First-principles data

Formula, Symmetry, Theory, Result, experimental value
Cu3Ta7O19, P-1, r²SCAN+U, density 8.51 g/cm³; energy above competing phases 15 meV/atom, -
SbSiTe3, R3m, r²SCAN+rVV10, density 6.08 g/cm³; energy above competing phases 146 meV/atom; cohesive energy 3.02 eV/atom; states at Fermi level 0.46 per eV per atom, -
hexagonal SnTaS2, P63/mmc, r²SCAN+rVV10, density 7.29 g/cm³; energy above competing phases -19 meV/atom; cohesive energy 5.46 eV/atom; states at Fermi level 0.24 per eV per atom, "density 7.31 g/cm³ (density from cell, neutron powder diffraction)"
CaFeMoSb2(PO4)6, R3, r²SCAN+U, density 3.68 g/cm³; energy above competing phases 13 meV/atom, -